{"compound": "a-Ge₁₉Se₄₇S₂₂Te₁₂", "method": "r2SCAN+rVV10", "remark": "a learned potential made the glass", "density [g/cm³]": 3.986, "Young's modulus [GPa]": 13.409, "mean coordination": 2.387, "mean bond length [Å]": 2.363, "formation energy [eV/atom]": -0.100}
{"compound": "Sn(SO4)2·2H2O", "space_group": "P21/c", "method": "HSE06", "calculated layer band gap [eV]": 5.93}
{"compound": "Au₄CaGe", "space_group": "Pmma", "method": "r²SCAN", "states at the Fermi level per eV per atom of its element (Ca 3d)": 0.29, "states at the Fermi level per eV per atom of its element (Au 5d)": 0.097, "states at the Fermi level per eV per atom of its element (Ge 4s)": 0.030, "states at the Fermi level per eV per atom of its element (Ge 4p)": 0.71}
{"compound": "Hg₄MgSe₅", "space_group": "I4̄m2", "system": "vacant Hg site (Va_Hg), at (0, 0, 0.2) on a 4e lattice site", "method": "r2SCAN+rVV10 with HSE06 band edges", "remark": "further charges may be stable", "transition level above valence band (+4/+2) [eV]": 0.19, "transition level below conduction band (+4/+2) [eV]": 0.23, "transition level above valence band (+2/-2) [eV]": 0.28, "transition level below conduction band (+2/-2) [eV]": 0.14}
{"compound": "vlodavetsite (Ca₂Al(SO₄)₂ClF₂·4H₂O)", "system": "conduction electrons", "method": "HSE06 with spin–orbit coupling", "Seebeck coefficient at 900 K (doping 1e+18 per cm³) [μV/K]": -549, "Seebeck coefficient at 900 K (doping 1e+19 per cm³) [μV/K]": -352, "Seebeck coefficient at 900 K (doping 1e+20 per cm³) [μV/K]": -168}
{"compound": "Al₃B₈Fe₇", "space_group": "P6/mmm", "method": "r²SCAN", "largest atomic moment [μB]": 1.89, "magnetisation [T]": 0.85, "size of the spin polarisation at Fermi level [%]": 35, "lead of parallel spins over the best other order [meV per magnetic atom]": 46}
{"compound": "GaMg₅Sc₆", "space_group": "Cmmm", "method": "r²SCAN", "log moment slope with log volume": 3.32, "hydrostatic bulk modulus [GPa]": 55.8}
{"compound": "MgO₈Zn₇", "space_group": "P3m1", "system": "Cl dopant on an O site (Cl_O), Wyckoff position 1b at (1/3, 2/3, 0.88)", "method": "HSE06", "transition level above valence band (+1/0) [eV]": 2.77, "transition level below conduction band (+1/0) [eV]": 0.04}
{"compound": "HNaS₄", "space_group": "P1̄", "method": "r2SCAN+rVV10", "electron mass (at 20° from [1−10]) [m_e]": 1.9, "electron mass (at 18° from [110]) [m_e]": 5.1, "electron mass (at 2° from the normal to the ab plane) [m_e]": 43}
{"compound": "Hf₃N₃Y", "space_group": "P6/mmm", "method": "r²SCAN", "largest atomic moment [μB]": 0.16, "magnetisation [T]": 0.04, "size of the spin polarisation at Fermi level [%]": 14}
{"compound": "HIOZr", "space_group": "R3̄m", "method": "MN15-L", "calculated band gap [eV]": 2.4}
{"compound": "AsIn₆Sb₅", "space_group": "Pmm2", "system": "at the lattice parameters of Ga₆AsSb₅", "method": "HSE06", "calculated smallest direct gap [eV]": 1.089}
{"compound": "CrS₈Sb₃", "space_group": "R3̄m", "method": "r2SCAN+rVV10", "shear modulus [GPa]": 24.8, "Young's modulus [GPa]": 61.2, "Poisson ratio": 0.23, "density [g/cm³]": 4.20, "hydrostatic bulk modulus [GPa]": 29.7, "universal anisotropy index": 3.8}
{"compound": "Zr3RuS6", "space_group": "R-3", "method": "r²SCAN", "nearest neighbours (Ru–S) [Å]": 2.43, "nearest neighbours (Zr–S) [Å]": 2.56}
{"compound": "orthorhombic SrGa₂Te₄(010)/trigonal La₂O₂S(0001) stack", "method": "r2SCAN+rVV10", "work of separation [J/m²]": 0.46, "shortest distance across [Å]": 2.33, "interface dipole [eV]": -0.03}
{"compound": "Rb8Tl11", "space_group": "R-3c", "method": "r²SCAN", "states at the Fermi level per eV per atom of its element (Tl 6s)": 0.028, "states at the Fermi level per eV per atom of its element (Tl 6p)": 0.25}
{"compound": "Al₆NbTa", "space_group": "P4/mmm", "system": "(1,1) superlattice", "method": "PBEsol+DMFT", "calculated band gap [eV]": 0.0}
{"compound": "Cl₇Cs₃In₂", "space_group": "I4/mmm", "method": "r2SCAN+rVV10", "daylight through a 10 nm film [%]": 99, "width of hyperbolic range [eV]": 0.35, "mean interband ε2 from 800 to 2500 nm": 2.1}
{"compound": "GeMgSe₄Zn", "space_group": "I4̄", "method": "LDA", "formation energy [eV/atom]": -0.6}
{"compound": "Ca₂O₈Sn₃", "space_group": "C2/m", "system": "conduction electrons", "method": "r2SCAN with spin–orbit coupling", "Seebeck coefficient at 900 K (doping 1e+18 per cm³) [μV/K]": -512, "Seebeck coefficient at 900 K (doping 1e+19 per cm³) [μV/K]": -316, "Seebeck coefficient at 900 K (doping 1e+20 per cm³) [μV/K]": -139}
{"compound": "Ga₂S₃Sb₂Se₂Te", "space_group": "P1", "method": "GW (G0W0@r2SCAN)", "calculated smallest direct gap [eV]": 2.365}
{"compound": "Bi₂MnTe₄", "space_group": "R3̄m", "method": "r2SCAN+rVV10", "thermal pressure at 300 K (a) [MPa/K]": 1.6, "thermal pressure at 300 K (b) [MPa/K]": 1.6, "thermal pressure at 300 K (c) [MPa/K]": 1.1}
{"compound": "Cl₃V", "system": "freestanding sheet", "method": "LDA+U", "magnetic moment [μB/atom]": 0.5}
{"compound": "KNaLaNbO5", "space_group": "P4/nmm", "method": "r²SCAN", "field gradient Vzz (Nb) [×10²¹ V/m²]": 9.68, "field gradient's asymmetry (Nb)": 0.00, "quadrupole coupling size (Nb) [MHz]": 74.9, "highest NQR line (Nb) [MHz]": 12.5}